Calculated properties

At the LDA level, Pb2Bi2Te5 (P-3m1, No. 164) shows a unit-cell volume of 298.3 Å³ and a number of formula units Z of 1.
At the PBE+U level, Ni9O10 (C2/m) shows a cell volume V (Z = 2) of 379.2 Å³.
At the LAK level, zinc-blende GaN (F-43m, No. 216) shows a conventional cell volume (8 atoms) of 94.32 Å³.
At the HSE level, Ba2CaSnTe4 (Ama2, No. 40) shows a unit cell volume (32 atoms) of 1244 Å³.
According to r²SCAN, Sb (Pm-3m, No. 221) has a unit cell volume (1 atom) of 29.42 Å³.
According to r²SCAN, LaRh2GeBi (P4/nmm) has a unit cell volume of 210.3 Å³ and a number of atoms in the cell of 10.
At the LDA level, Y2TaNbO8 (P2, No. 3) shows a volume of the unit cell of 140.9 Å³ and a number of formula units Z of 1.
According to HSE, inverse spinel CoFe2O4 (P4122, No. 91) has a volume of the unit cell of 293.7 Å³ and a number of atoms in the cell of 28.
At the r2SCAN+rVV10 level, K3PaU2Te6 (C2/m, No. 12) shows a unit cell volume of 862.8 Å³ and a number of atoms in the cell of 24.
At the MACE-MPA-0 (machine-learned potential) level, LiFeN (P63mc, No. 186) (remark: doubtful: it relaxed to a cell whose proportions differ from the given one's by over 8%) shows a unit cell volume of 62.34 Å³ and a number of formula units Z of 2.
At the HSE level, CdZn4O5 (Cmc21) shows a unit-cell volume of 507.2 Å³, a number of formula units Z of 4 and a volume per atom of 12.68 Å³.
At the optB88-vdW level, orthorhombic GeS (Pnma) shows a volume of the conventional unit cell of 173.7 Å³ and a number of formula units Z of 4.
At the r2SCAN+rVV10 level, CsZrF5 (P4/m, No. 83) shows a conventional cell volume (Z = 1) of 143.0 Å³ and a volume per atom of 20.43 Å³.
According to r2SCAN+rVV10, CaTeO3 (P21, No. 4) has a cell volume V (Z = 6) of 496.8 Å³.
At the r²SCAN level, TiSn2O4 (P21/c, No. 14) shows a unit cell volume of 221.3 Å³ and a number of atoms in the cell of 14.
At the rev-vdW-DF2 level, Ti3S5Se (P3m1, No. 156) shows a unit cell volume (Z = 1) of 173.4 Å³.
According to r²SCAN, Zr4Au2C3 (P-3m1) has a unit cell volume (9 atoms) of 139.7 Å³.
At the PET-OMAD-S (machine-learned potential) level, W2Mo4RuRh (Pmmm, No. 47) shows a unit cell volume of 120.4 Å³ and a number of formula units Z of 1.
At the r²SCAN level, Ca2AlGeP (P21/m) shows a conventional cell volume (Z = 2) of 237.6 Å³ and a volume per atom of 23.76 Å³.
According to MACE-MPA-0+D3(BJ) (machine-learned potential), In2BP3 (Imm2, No. 44) has a volume of the conventional unit cell of 241.9 Å³ and a number of atoms in the cell of 12.
At the r2SCAN+rVV10 level, SbF5 (I4/m, No. 87) shows a unit cell volume (Z = 2) of 158.3 Å³.
At the PET-OMat-S (machine-learned potential) level, Pt2NiAl3 (R3m, No. 160) shows a unit cell volume (hexagonal axes) of 302.8 Å³ and a number of formula units Z of 3.
According to r²SCAN, Cs5MnO4 (P-1, No. 2) has a unit-cell volume (Z = 2) of 527.0 Å³.
At the SevenNet-l3i5 (machine-learned potential) level, CoPtAl2 (R3, No. 146) shows a unit-cell volume (hexagonal axes, Z = 12) of 642.8 Å³.
According to PET-MAD-S 1.6 (machine-learned potential), VTaNbC3 (Imm2, No. 44) has a unit cell volume (12 atoms) of 126.2 Å³.
At the BLYP level, α-P4S3 (Pnma, No. 62) (remark: it relaxed far from the starting structure) shows a conventional cell volume (Z = 8) of 6568 Å³.
According to r²SCAN, Sm3OsO7 (Cmcm, No. 63) has a unit cell volume (Z = 4) of 594.4 Å³.
According to r²SCAN, TaNbSn (P3112, No. 151) has a unit cell volume (9 atoms) of 172.5 Å³.
According to PET-OMat-S (machine-learned potential), HgCN2 (I-42d, No. 122) has a unit cell volume of 564.4 Å³ and a number of formula units Z of 8.
At the GGA-PBE level, K3BAs2 (C2/c, No. 15) shows a unit-cell volume (24 atoms) of 767.5 Å³.
According to HSE, Sr2CaMgCl8 (Cmmm, No. 65) has a volume of the conventional unit cell (24 atoms) of 704.3 Å³ and a volume per atom of 29.35 Å³.
According to r²SCAN, HfNb3C4 (R-3m, No. 166) has a unit cell volume (hexagonal axes) of 276.7 Å³ and a number of formula units Z of 3.